{"compound": "SnPb14Si", "space_group": "R3m", "method": "PET-MAD-S 1.6 (machine-learned potential)", "remark": "without LO-TO splitting", "ω_max(Γ) [1/cm]": 265}
{"compound": "Ca2OTe", "space_group": "P4/nmm", "method": "DFT-PBEsol", "remark": "without LO-TO splitting", "ω_max(Γ) [1/cm]": 419}
{"compound": "BaSnF6", "space_group": "R-3m", "method": "DFT-PBEsol", "remark": "without LO-TO splitting", "ω_max(Γ) [1/cm]": 565}
{"compound": "PbLa2O4", "space_group": "Fd-3m", "method": "MACE-MPA-0 (machine-learned potential)", "remark": "without LO-TO splitting", "ω_max(Γ) [1/cm]": 397}
{"compound": "InAl3P3Sb", "space_group": "P3m1", "system": "cell parameters taken from GaAl3P3Sb", "method": "MACE-MPA-0 (machine-learned potential)", "remark": "without LO-TO splitting", "ω_max(Γ) [1/cm]": 469}
{"compound": "Ti2TaAl9", "space_group": "Fmmm", "method": "EAM (force field)", "remark": "doubtful: it relaxed to a cell whose proportions differ from the given one's by over 8%; without LO-TO splitting", "ω_max(Γ) [1/cm]": 298}
{"compound": "AgAl2O3Cl", "space_group": "Cm", "method": "HSE12", "remark": "without LO-TO splitting", "ω_max(Γ) [1/cm]": 899}
{"compound": "Y3Rh2Ag", "space_group": "P4/mmm", "system": "+1.5% biaxial (001) strain at constant perpendicular cell length", "method": "DFT-PBEsol", "remark": "without LO-TO splitting", "ω_max(Γ) [1/cm]": 191}